Computed values

BaGaCr2O8 [P-3, trigonal] was studied in r2SCAN+U, where its nearest neighbours (Cr–O) equals 1.64 Å, its nearest neighbours (Ga–O) equals 1.95 Å and its nearest neighbours (Ba–O) equals 2.91 Å.

C21H24O11 [P1, triclinic] was studied in r2SCAN+rVV10, where its nearest neighbours (C–H) equals 1.08 Å, its nearest neighbours (C–O) equals 1.21 Å and its nearest neighbours (C–C) equals 1.38 Å.

Within r2SCAN, TiCu2Au3 [P4/mmm] is found to have a nearest neighbours (Cu–Au) of 2.65 Å and a nearest neighbours (Ti–Au) of 2.81 Å.

Dy3Ir4Ge13 [Pm-3n, cubic] was studied in r2SCAN, where its nearest neighbours (Ir–Ge) equals 2.49 Å, its nearest neighbours (Ge–Ge) equals 2.59 Å and its nearest neighbours (Dy–Ge) equals 3.12 Å.

MnPd3Zn2 [P4/mmm, tetragonal] was studied in r2SCAN, where its nearest neighbours (Pd–Zn) equals 2.63 Å and its nearest neighbours (Mn–Pd) equals 2.71 Å.

BaLa2ZnO5 [I4/mcm, tetragonal] was studied in r2SCAN, where its nearest neighbours (Zn–O) equals 1.95 Å, its nearest neighbours (La–O) equals 2.35 Å and its nearest neighbours (Ba–O) equals 2.90 Å.

Ni6SiSe2 [I4mm] was studied in r2SCAN, where its nearest neighbours (Ni–Se) equals 2.29 Å, its nearest neighbours (Ni–Si) equals 2.42 Å and its nearest neighbours (Ni–Ni) equals 2.44 Å.

Within r2SCAN, LaMg8 [I4/mmm] is found to have a nearest neighbours (Mg–Mg) of 3.04 Å and a nearest neighbours (La–Mg) of 3.29 Å.

Within r2SCAN+rVV10, CrSeS [P-3m1, trigonal] is found to have a nearest neighbours (Cr–S) of 2.32 Å and a nearest neighbours (Cr–Se) of 2.46 Å.

Within r2SCAN, Ba2Rh3Sn5 [Ibam] is found to have a nearest neighbours (Rh–Sn) of 2.70 Å and a nearest neighbours (Ba–Sn) of 3.35 Å.

Ba3Ga2SnO8 [P-3m1, trigonal] was studied in r2SCAN, where its nearest neighbours (Ga–O) equals 1.76 Å, its nearest neighbours (Sn–O) equals 2.07 Å and its nearest neighbours (Ba–O) equals 2.41 Å.

Within r2SCAN, Y3Mg3RhPdCu [P-6, hexagonal] is found to have a nearest neighbours (Mg–Cu) of 2.68 Å, a nearest neighbours (Mg–Pd) of 2.88 Å, a nearest neighbours (Mg–Rh) of 2.89 Å and a nearest neighbours (Y–Rh) of 2.94 Å.

Within r2SCAN, TbZnB5O10 [P2_1/c, monoclinic] is found to have a nearest neighbours (B–O) of 1.34 Å, a nearest neighbours (Zn–O) of 2.03 Å and a nearest neighbours (Tb–O) of 2.26 Å.

Within r2SCAN, Sr3Al2Ge4 [C2/m] is found to have a nearest neighbours (Al–Ge) of 2.52 Å, a nearest neighbours (Ge–Ge) of 2.64 Å and a nearest neighbours (Sr–Ge) of 3.08 Å.

NaPdF3 [P2_1/m, monoclinic] was studied in r2SCAN, where its nearest neighbours (Pd–F) equals 1.97 Å and its nearest neighbours (Na–F) equals 2.32 Å.

Within r2SCAN+U, K2Co3(P2O7)2·2H2O [P2_1/c, monoclinic] is found to have a nearest neighbours (H–O) of 0.98 Å, a nearest neighbours (P–O) of 1.51 Å, a nearest neighbours (Co–O) of 2.04 Å and a nearest neighbours (K–O) of 2.67 Å.

RbSiH5 [Ima2, orthorhombic] was studied in r2SCAN, where its nearest neighbours (Si–H) equals 1.54 Å and its nearest neighbours (Rb–H) equals 2.74 Å.

RbMgAlH6 [Imma, orthorhombic] was studied in r2SCAN, where its nearest neighbours (Al–H) equals 1.71 Å, its nearest neighbours (Mg–H) equals 1.91 Å and its nearest neighbours (Rb–H) equals 2.86 Å.

Within r2SCAN+rVV10, CsNaCuAs [P2_1/m, monoclinic] is found to have a nearest neighbours (Cu–As) of 2.32 Å, a nearest neighbours (Na–As) of 2.94 Å and a nearest neighbours (Cs–Na) of 3.60 Å.

Within r2SCAN+U+rVV10, MnFeCl4 [C2/m, monoclinic] is found to have a nearest neighbours (Fe–Cl) of 2.49 Å and a nearest neighbours (Mn–Cl) of 2.53 Å.

Within r2SCAN, Ca2ZnP2 [P6_3/mmc, hexagonal] is found to have a nearest neighbours (Zn–P) of 2.38 Å and a nearest neighbours (Ca–P) of 2.79 Å.

LaCo8P5 [Pmmn, orthorhombic] was studied in r2SCAN, where its nearest neighbours (Co–P) equals 2.12 Å and its nearest neighbours (La–Co) equals 3.06 Å.

Ti3ICl7 [Cm, monoclinic] was studied in r2SCAN+U+rVV10, where its nearest neighbours (Ti–Cl) equals 2.41 Å and its nearest neighbours (Ti–I) equals 2.81 Å.

Ca2AgZn3Al4 [P-4m2, tetragonal] was studied in r2SCAN, where its nearest neighbours (Zn–Al) equals 2.50 Å, its nearest neighbours (Ag–Al) equals 2.58 Å and its nearest neighbours (Ca–Zn) equals 3.21 Å.

Within r2SCAN, Cu6GeNbS8 [P6_3mc, hexagonal] is found to have a nearest neighbours (Cu–S) of 2.26 Å, a nearest neighbours (Ge–S) of 2.26 Å and a nearest neighbours (Nb–S) of 2.31 Å.

Within r2SCAN, Sr2Pb2DyCu3O8 [P4/mmm, tetragonal] is found to have a nearest neighbours (Cu–O) of 1.84 Å, a nearest neighbours (Pb–O) of 2.15 Å, a nearest neighbours (Dy–O) of 2.39 Å and a nearest neighbours (Sr–O) of 2.57 Å.

Rh3IrGa4 [P4/mmm, tetragonal] was studied in r2SCAN, where its nearest neighbours (Rh–Ga) equals 2.60 Å and its nearest neighbours (Ir–Ga) equals 2.61 Å.

Within r2SCAN+rVV10, LiCaBi [Pnma, orthorhombic] is found to have a nearest neighbours (Li–Bi) of 2.83 Å and a nearest neighbours (Ca–Bi) of 3.24 Å.

Within r2SCAN+rVV10, K2PbBi2 [C2/m] is found to have a nearest neighbours (Bi–Bi) of 3.07 Å, a nearest neighbours (Pb–Bi) of 3.11 Å and a nearest neighbours (K–Bi) of 3.58 Å.

Rb3Sr(PO4)2 [C2/m] was studied in r2SCAN, where its nearest neighbours (P–O) equals 1.54 Å, its nearest neighbours (Sr–O) equals 2.46 Å and its nearest neighbours (Rb–O) equals 2.76 Å.

Rb2NaLuBr6 [Fm-3m, cubic] was studied in r2SCAN+rVV10, where its nearest neighbours (Lu–Br) equals 2.71 Å, its nearest neighbours (Na–Br) equals 2.81 Å and its nearest neighbours (Rb–Br) equals 3.90 Å.

C8H6F3N5O2 [P-1, triclinic] was studied in r2SCAN+rVV10, where its nearest neighbours (C–C) equals 1.38 Å.